## La₃CuGeS₇ (P6₃), Ge-on-La antisite defect, growth conditions most conducive to defect formation
r2SCAN with HSE06 band edges results
ΔH_f (E_F = E_VBM + E_g/2): 1.00 eV

## LiVO2(TeO3) (P212121), Mg on Li's site, in the growth that favours it most
r2SCAN with HSE06 band edges results
ΔH_f (E_F = E_VBM + E_g/2): -0.18 eV

## NaYRuH₆ (F4̄3m), Pr atom occupying a Na lattice site, growth conditions most conducive to defect formation
r2SCAN with HSE06 band edges results
remark: further charges may be stable
ΔH_f (E_F = E_VBM + E_g/2): -1.47 eV

## Cu₂InGaO₄ (P3̄m1), Mg atom occupying a Cu lattice site, growth conditions most conducive to defect formation
r2SCAN with HSE06 band edges results
ΔH_f (E_F = E_VBM + E_g/2): 2.21 eV

## C₁₀H₈N₆Se₂Zn (Cmce), H monovacancy, 16g position (0.11, 0.18, 0.06), host decomposition products as atomic reservoirs
r2SCAN+rVV10 with HSE06 band edges results
ΔH_f (E_F = E_VBM + E_g/2): 1.16 eV

## Ga7AlO12 (P-1), Mg on Ga's site, site 2i at 0.28 0.04 0.04, in the growth that favours it most
r2SCAN with HSE06 band edges results
remark: further charges may be stable
ΔH_f (E_F = E_VBM + E_g/2): 0.92 eV

## Mg₂Ti₃O₈ (P6₃mc), interstitial H, growth conditions most conducive to defect formation
r2SCAN with HSE06 band edges results
remark: further charges may be stable
ΔH_f (E_F = E_VBM + E_g/2): -0.78 eV

## BiScO3 (R3c), Bi vacancy, in the growth that favours it most
r2SCAN with HSE06 band edges results
ΔH_f (E_F = E_VBM + E_g/2): 0.58 eV

## yttrium oxytelluride (Y₂O₂Te) (I4/mmm), Y monovacancy, growth conditions most conducive to defect formation
r2SCAN with HSE06 band edges results
remark: further charges may be stable
ΔH_f (E_F = E_VBM + E_g/2): 2.22 eV

## NdGa3(BO3)4 (R32), Nd on Ga's site, in the growth that favours it most
r2SCAN with HSE06 band edges results
ΔH_f (E_F = E_VBM + E_g/2): 2.32 eV

## calcium acid pyrophosphate (CaH₂P₂O₇) (C2/c), F atom occupying an O lattice site, 8f (0.09, 0.24, 0.6), growth conditions giving the lowest defect formation energy
r2SCAN with HSE06 band edges results
ΔH_f (E_F = E_VBM + E_g/2): 1.33 eV

## beta-germanium disulfide (P2₁/c), Sm atom occupying a Ge lattice site, 4e (0.17, 0.69, 0.78), under optimal growth conditions for forming this defect
r2SCAN+rVV10 with HSE06 band edges results
ΔH_f (E_F = E_VBM + E_g/2): 2.13 eV

## SrMg₂As₂ (P3̄m1), La atom occupying a Sr lattice site, growth conditions most conducive to defect formation
r2SCAN+rVV10 with HSE06 band edges results
remark: further charges may be stable
ΔH_f (E_F = E_VBM + E_g/2): -0.49 eV

## BaTe₄O₉ (C2/c), native Te interstitial, growth conditions most conducive to defect formation
r2SCAN with HSE06 band edges results
remark: further charges may be stable
ΔH_f (E_F = E_VBM + E_g/2): 2.60 eV

## filled skutterudite CeFe₄P₁₂, Si atom occupying a P lattice site, growth conditions most conducive to defect formation
r2SCAN with HSE06 band edges results
ΔH_f (E_F = E_VBM + E_g/2): 0.69 eV

## CuAlGeS₄ (I4̄), Ga atom occupying a Ge lattice site, growth conditions most conducive to defect formation
r2SCAN with HSE06 band edges results
remark: further charges may be stable
ΔH_f (E_F = E_VBM + E_g/2): 0.04 eV